Simulation summary

Task: estimate the r²SCAN result for Ag3Pt2Pd3 (Immm).
Answer: volume of the unit cell 252.2 Å³ and number of atoms in the cell 16

Q: What does r2SCANh give for LiCu2PS4 (Pmn21)?
A: The volume of the unit cell is 286.9 Å³ and the number of formula units Z is 2.